compound	symmetry	system	method	mean surface energy γ [J/m2]	mean direction-averaged surface stress (tensile positive) [N/m]
La4Os6O19(110) surface	I23	top layer O, then La2O3 and, on the other side, top layer Os, then O	r2SCAN	1.38	0.7